{"formula": "α-SrGeP2O8", "xc": "DFT (r2SCAN)", "static relative permittivity": 8.1}
{"formula": "InTlCl3", "sg": "#146", "case": "+0.75% biaxial strain in the (0001) plane", "xc": "DFT-PBEsol", "static relative permittivity": 14.4}
{"formula": "Ag2In2SeS3", "sg": "C2", "xc": "r2SCAN and r2SCAN+rVV10", "static relative permittivity": 10.0}
{"formula": "KF2H", "sg": "P63/mmc", "xc": "DFT-PBEsol", "static relative permittivity": 4.5}
{"formula": "Ag2BO2F", "sg": "#63", "xc": "DFT (r2SCAN)", "remark": "has imaginary modes", "static relative permittivity": 7.5}
{"formula": "CdZn3Se4", "sg": "P-43m", "xc": "DFT (r2SCAN)", "static relative permittivity": 9.7}
{"formula": "ZnAg3F6", "sg": "#14", "xc": "r2SCAN and HSE06", "static relative permittivity": 9.3}
{"formula": "VMgO3", "sg": "#63", "xc": "PBEsol+U", "static relative permittivity": 6.3}
{"formula": "SiTe", "sg": "#5", "xc": "r2SCAN and r2SCAN+rVV10", "static relative permittivity": 12.6}
{"formula": "K2S5", "sg": "#19", "xc": "r2SCAN and r2SCAN+rVV10", "static relative permittivity": 6.9}
{"formula": "Ti2ZrPb3O9", "sg": "#8", "xc": "DFT (r2SCAN)", "static relative permittivity": 108.0}
{"formula": "CuAl2Se3I", "sg": "Cm", "xc": "DFT (r2SCAN)", "static relative permittivity": 7.7}